Q: What does r²SCAN+rVV10 give for RhScO3 in #161?
A: The density ρ is 5.91 g/cm³, the formation energy ΔE_cp relative to the most competing phases is 23 meV atom⁻¹ and the cohesive energy per atom is 6.12 eV/atom.

Q: What does r²SCAN give for palladium substituting for magnesium in rocksaline MoMgN2 (1 in 8)?
A: The ΔE_sub is 5.46 eV.

Q: What does r²SCAN+rVV10 give for a film of ZrMo2(110) on Ca2Si(011)?
A: The shortest distance across the interface is 2.63 Å and the interfacial dipole is 1.91 eV.

Q: What does r²SCAN+rVV10 give for MnN2F2 in #12?
A: The average volume per atom is 14.5 A^3/atom.

Q: What does r²SCAN+rVV10 give for C6H10Cl2CuN14 in P21/c?
A: The saturation magnetic polarisation J_s is 0.033 T.

Q: What does HISS give for In4GaSb5 in I-4?
A: The calculated minimum direct energy gap is 0.786 eV and the harmonic mean of the directional hole effective masses is 0.088 mₑ.
Experimentally, Ga0.2In0.8Sb (alloy, F-43m) has a band gap of 0.23 eV (polycrystal, 300 K, electrical and optical).

Q: What does r²SCAN give for AlCu3Y3 in #12?
A: The Cu–Al nearest-neighbor distance is 2.45 Å, the first-neighbor distance r(Cu–Cu) is 2.47 Å and the Y–Cu nearest-neighbor distance is 2.93 Å.

Q: What does MACE-MPA-0 (machine-learned potential) give for Ir2Cr in #12?
A: The average volume per atom is 13.7 A^3/atom.